Simulation summary

formula & symmetry & theory & result \\
\hline
RbBaTiTaO6 & R3m, rhombohedral & r2SCAN & cell volume (hexagonal axes, Z = 3) 396.0 Å³; volume per atom 13.20 Å³ \\
PbSiC2 & P3m1, trigonal & r2SCAN & conventional cell volume (Z = 1) 56.27 Å³ \\
ZnPb5Se6 & C2/m, monoclinic & PBEsol & cell volume (Z = 2) 640.9 Å³ \\
Cu5Fe & Cmmm, orthorhombic & r2SCAN & unit cell volume (12 atoms) 140.0 Å³ \\
HfZrSnTe6 & R-3, rhombohedral & rev-vdW-DF2 & unit cell volume (hexagonal axes) 1691 Å³; number of formula units Z 6 \\
Mn2Ge & P63/mmc, hexagonal & r2SCAN & unit cell volume 86.52 Å³; number of formula units Z 2 \\
Mg2CdZn3S6 & P3m1 & MACE-MPA-0 (machine-learned potential) & unit cell volume (Z = 1) 211.8 Å³ \\
NiAu3Zn6 & P21/m, monoclinic & r2SCAN & volume of the conventional unit cell (20 atoms) 291.0 Å³ \\